{"compound": "hafnium iron boride HfFeB4", "space_group": "No. 65", "method": "r2SCAN + SOC", "orbital moment of Fe for c-axis magnetisation [Bohr magnetons]": 0.044}
{"compound": "lithium barium iron nitride LiBa2Fe2N3", "space_group": "No. 15", "method": "r2SCAN + SOC", "Fe orbital magnetic moment (spin quantization axis along [1 0 −0.48]) [Bohr magnetons]": 0.035, "Fe orbital moment for magnetization along the b axis [Bohr magnetons]": 0.036}
{"compound": "scandium cobalt gallium carbide Sc2CoGaC", "space_group": "No. 123", "method": "r2SCAN + SOC", "orbital moment of Sc for c-axis magnetisation [Bohr magnetons]": 0.002, "orbital moment of Co for c-axis magnetisation [Bohr magnetons]": 0.072, "orbital moment of C for c-axis magnetisation [Bohr magnetons]": -0.002, "μ_orb of Sc (spins ∥ a) [Bohr magnetons]": -0.001, "μ_orb of Co (spins ∥ a) [Bohr magnetons]": 0.050, "μ_orb of C (spins ∥ a) [Bohr magnetons]": 0.003}
{"compound": "Li5CrBr4Cl4", "space_group": "No. 65", "method": "r2SCAN + SOC", "orbital moment of Cr for c-axis magnetisation [Bohr magnetons]": -0.004, "orbital moment of Br for c-axis magnetisation [Bohr magnetons]": 0.001}
{"compound": "Ni2PtAu intermetallic", "space_group": "No. 123", "method": "r2SCAN + SOC", "orbital moment of Au for c-axis magnetisation [Bohr magnetons]": 0.010, "μ_orb of Au (spins ∥ a) [Bohr magnetons]": 0.021}
{"compound": "Tl2CuCl2F2", "space_group": "Cmce", "method": "r2SCAN + SOC", "μ_orb of Cu (spins ∥ a) [Bohr magnetons]": 0.040, "orbital moment of Cu for c-axis magnetisation [Bohr magnetons]": 0.049}
{"compound": "manganese platinum gold antimonide Mn2PtAuSb2", "space_group": "No. 160", "method": "r2SCAN + SOC", "orbital moment of Pt for c-axis magnetisation [Bohr magnetons]": 0.024, "μ_orb of Pt (spins ∥ a) [Bohr magnetons]": 0.024}
{"compound": "CrIr2 intermetallic", "space_group": "No. 62", "method": "r2SCAN + SOC", "Cr orbital moment for magnetization along the b axis [Bohr magnetons]": 0.064, "μ_orb of Cr (spins ∥ a) [Bohr magnetons]": 0.080}
{"compound": "Fe5Co intermetallic", "space_group": "No. 12", "method": "r2SCAN + SOC", "Co orbital moment for magnetization along the b axis [Bohr magnetons]": 0.063}
{"compound": "nickel gold zinc nitride Ni6AuZnN2", "space_group": "No. 225", "method": "r2SCAN + SOC", "μ_orb of Ni (spins ∥ a) [Bohr magnetons]": 0.012}
{"compound": "Mn2IrGa intermetallic", "space_group": "No. 123", "method": "r2SCAN + SOC", "orbital moment of Mn for c-axis magnetisation [Bohr magnetons]": 0.031}
{"compound": "B2 FeRh", "method": "r2SCAN + SOC", "μ_orb of Fe (spins ∥ a) [Bohr magnetons]": 0.059, "μ_orb of Rh (spins ∥ a) [Bohr magnetons]": 0.055}
{"compound": "HfCoCuAl intermetallic", "space_group": "No. 216", "method": "r2SCAN + SOC", "Co orbital magnetic moment (spin quantization axis along [1 −1 1]) [Bohr magnetons]": 0.061, "Cu orbital magnetic moment (spin quantization axis along [1 −1 1]) [Bohr magnetons]": 0.003, "Co orbital magnetic moment (spin quantization axis along [110]) [Bohr magnetons]": 0.069, "Cu orbital magnetic moment (spin quantization axis along [110]) [Bohr magnetons]": 0.002}
{"compound": "NiRhPd14 intermetallic", "space_group": "No. 38", "method": "r2SCAN + SOC", "Ni orbital moment for magnetization along the b axis [Bohr magnetons]": 0.084, "Rh orbital moment for magnetization along the b axis [Bohr magnetons]": 0.088, "orbital moment of Ni for c-axis magnetisation [Bohr magnetons]": 0.077, "orbital moment of Rh for c-axis magnetisation [Bohr magnetons]": 0.087}
{"compound": "vanadium manganese phosphide VMnP", "space_group": "No. 62", "method": "r2SCAN + SOC", "V orbital moment for magnetization along the b axis [Bohr magnetons]": -0.001, "orbital moment of V for c-axis magnetisation [Bohr magnetons]": 0.004}
{"compound": "lanthanum cobalt zinc nitride La2CoZnN", "space_group": "No. 123", "method": "r2SCAN + SOC", "orbital moment of Co for c-axis magnetisation [Bohr magnetons]": 0.079, "orbital moment of N for c-axis magnetisation [Bohr magnetons]": -0.002, "μ_orb of Co (spins ∥ a) [Bohr magnetons]": 0.062, "μ_orb of N (spins ∥ a) [Bohr magnetons]": 0.002}
{"compound": "iron gallium germanide Fe8GaGe2", "space_group": "No. 71", "method": "r2SCAN + SOC", "Ge orbital moment for magnetization along the b axis [Bohr magnetons]": 0.002}
{"compound": "vanadium chromium boride V2CrB2", "space_group": "No. 127", "method": "r2SCAN + SOC", "orbital moment of V for c-axis magnetisation [Bohr magnetons]": -0.004, "μ_orb of V (spins ∥ a) [Bohr magnetons]": -0.004}
{"compound": "chromium manganese gallium nitride CrMn6GaN2", "space_group": "No. 123", "method": "r2SCAN + SOC", "orbital moment of N for c-axis magnetisation [Bohr magnetons]": -0.002, "μ_orb of N (spins ∥ a) [Bohr magnetons]": -0.001}
{"compound": "HfNiRhPt", "space_group": "Pmmm", "method": "r2SCAN + SOC", "Pt orbital moment for magnetization along the b axis [Bohr magnetons]": 0.021}
{"compound": "V6FeGa intermetallic", "space_group": "No. 200", "method": "r2SCAN + SOC", "μ_orb of V (spins ∥ a) [Bohr magnetons]": -0.008, "μ_orb of Fe (spins ∥ a) [Bohr magnetons]": 0.032}
{"compound": "FeCoRhZn intermetallic", "space_group": "No. 216", "method": "r2SCAN + SOC", "μ_orb of Fe (spins ∥ a) [Bohr magnetons]": 0.046, "μ_orb of Co (spins ∥ a) [Bohr magnetons]": 0.056, "μ_orb of Rh (spins ∥ a) [Bohr magnetons]": 0.010}
{"compound": "NiRh2Pt intermetallic", "space_group": "No. 119", "method": "r2SCAN + SOC", "orbital moment of Ni for c-axis magnetisation [Bohr magnetons]": 0.056}
{"compound": "V4Cr3Fe intermetallic", "space_group": "No. 123", "method": "r2SCAN + SOC", "orbital moment of V for c-axis magnetisation [Bohr magnetons]": -0.020, "μ_orb of V (spins ∥ a) [Bohr magnetons]": -0.020}